According to PET-OMAD-S (machine-learned potential), ZrTi₃S₈ (P1, no. 1) has a shear modulus (Hill average) of 35.98 GPa, a Young's modulus (Hill average) of 94.17 GPa, a highest zone-centre vibration of the computed cell of 400.2 cm⁻¹, an energy of mixing from TiS2 and ZrS2 in the P21/c structure of 12.14 meV/atom, a Poisson's ratio (Hill average) of 0.309 and a longitudinal speed of sound in a polycrystal of 5.856 km/s. At the DFT (r2SCAN) level, ZrCo₃P₂ (C2/m, no. 12) shows a volume of 12.2 Å³ per atom. At the DFT (PBEsol) level, rock-salt RbF (Fm-3m) (+2% uniaxial strain along [001]) shows an energy relative to the unstrained cell of 1.110 meV/atom and a uniaxial stress, positive in tension of 0.981 GPa. According to r²SCAN shifted to the HSE06 gap, BiTiTaO₆ (P3̄1c, no. 163) has a refractive index at 589 nm (across c) of 2.42 and a refractive index at 589 nm (along c) of 2.38.